Formula  Symmetry  System  Functional  Remark  Mean electron effective mass [m_e]
MgNaRbTe$_{2}$  No. 119  -  r2SCAN+rVV10  -  0.24
SbSe2  C2/m  -2% biaxial strain in the (001) plane  rVV10  doubtful  0.23
As$_{5}$Ba$_{8}$I  No. 82  -  r2SCAN+rVV10  -  0.62
C$_{32}$H$_{22}$O$_{2}$  No. 14  -  r2SCAN+rVV10  doubtful  1.89
Ca$_{3}$Hf$_{2}$S$_{7}$  No. 139  -  BLYP  doubtful: the gap is so narrow that the bands may be inverted  0.25
AgCl$_{6}$Na$_{2}$Tl$_{3}$  No. 12  -  r2SCAN+rVV10  -  0.57
Bi$_{2}$O$_{7}$Si$_{2}$  No. 12  -  r2SCAN+D3(BJ)-ATM  -  0.70
KLiO$_{2}$Pb  No. 12  -  r2SCAN+rVV10  -  0.99
CaMg$_{5}$P$_{4}$  No. 164  -  vdW-DF3-opt2  -  0.44
LiBiOSe  P4/nmm  -  r2SCAN+D3(BJ)  -  0.27
AgBa$_{2}$I$_{6}$Tl  No. 146  -  PBEsol  doubtful  0.76
H2SO4  P21/c  -  r2SCAN+rVV10  -  0.55
GeMgN$_{2}$  No. 166  -  mBJ  -  0.45
ClO$_{2}$SbSr  No. 11  -  HSE06  -  0.89
kyanite (Al2SiO5)  P-1  -2.4% uniaxial strain along [100], other dimensions held  r2SCAN  -  0.43
Ca$_{2}$N$_{4}$Os  No. 4  -  r2SCAN  -  0.94
Ba$_{4}$Br$_{3}$I$_{2}$P  No. 8  -  LDA  -  0.47
phenacite (Be$_{2}$O$_{4}$Si)  -  -  r2SCAN  -  0.52
As$_{3}$BGaIn  No. 8  -  HSE06  -  0.27
monoclinic CeO$_{4}$P  -  -  r2SCAN+U  -  29.00
tetragonal scheelite BiVO4  I41/a  +1.6% biaxial strain in the (001) plane  HSE06  -  1.12
C$_{2}$O$_{4}$Pb  No. 15  +1.6% biaxial strain in the (010) plane  vdW-DF2  doubtful  3.25
CdHfN$_{2}$  No. 156  -  r2SCAN  -  0.23
Ba5Y8Co4O21  I4/m  -  r2SCAN+U  -  1.70
Al$_{3}$InP$_{3}$Sb  No. 156  -  LDA  doubtful  0.20
InGaS3  Cmc21  +2.4% biaxial strain in the (010) plane, other dimensions held  r2SCAN+rVV10  -  0.22
At$_{3}$BrN$_{4}$Zr$_{4}$  No. 42  -  HSE06+D3(BJ)  -  0.42
O$_{4}$SiSn  No. 149  +1.5% biaxial strain in the (0001) plane  PBEsol  -  0.59
BrInO  No. 59  -  r2SCAN+rVV10  -  0.29
C$_{9}$H$_{10}$N$_{4}$O$_{3}$  No. 2  -  r2SCAN+rVV10  -  5.80
AgB$_{9}$BaO$_{15}$  No. 161  -  r2SCAN  -  0.90
Rb2TiSeS2  P-1  -  r2SCAN+rVV10  -  18.00